Sr3Cr2O8 (C2/c), bands: r2scan, kelvin: 600 by r²SCAN+DMFT on the frontier bands at 600 K, paramagnetic → band gap in the paramagnetic state (frontier-band DMFT) 3.1 eV, single-axis long-lived local moment of the paramagnetic phase with the frontier bands treated in DMFT 1 Bohr magnetons